Calculated properties

compound  symmetry  method  net magnetic moment [μB per formula unit]
LiCl  P63mc  r²SCAN  0.00